Computed values

r²SCAN gives LuMoO$_4$Cl (space group P$\bar{1}$) a formation energy per atom of -2.70 eV atom⁻¹.